DFT results

Calculations on H vacancy in C28H22N2O18Sm2 (P-1) (site 2i at 0.43 0.39 0.93, in equilibrium with the phases into which the crystal would decompose) with r²SCAN+rVV10 with HSE06 band edges yield a midgap formation energy of 2.22 eV.
Calculations on monoclinic iron monoselenide (FeSe) (P2/c, No. 13) with r²SCAN+rVV10 yield a nearest-neighbour bond length d(Fe–Se) of 2.42 Å.